{"formula": "Cs2SnAs2", "sg": "Ibam", "case": "electrons", "xc": "HSE06 + SOC", "highest power factor over relaxation time (300 K) [×10¹⁰ W/(m K² s)]": 26, "highest power factor over relaxation time (600 K) [×10¹⁰ W/(m K² s)]": 51, "highest power factor over relaxation time (900 K) [×10¹⁰ W/(m K² s)]": 65}
{"formula": "YbZn2As2", "sg": "P-3m1", "case": "electrons", "xc": "HSE06 + SOC", "highest power factor over relaxation time (with a coefficient of at least 100 microvolt per K, 300 K) [×10¹⁰ W/(m K² s)]": 13}